Computed values

AlCrNbO6 (P42nm) by r2SCAN+U -> quadrupole coupling size (Cr) 30.9 MHz, highest NQR line (Cr) 15.7 MHz, field gradient Vzz (Nb) 5.77 ×10²¹ V/m², field gradient's asymmetry (Nb) 0.05, quadrupole coupling size (Nb) 44.6 MHz, highest NQR line (Nb) 7.44 MHz
BaBr2·2H2O (C2/c) by r2SCAN shifted to the HSE06 gap -> refractive index at 589 nm (along c) 1.76, refractive index at 589 nm (along b) 1.77, refractive index at 589 nm (perpendicular to the bc plane) 1.79; vs measured: refractive index 1.7266 (monoclinic, anisotropic crystal)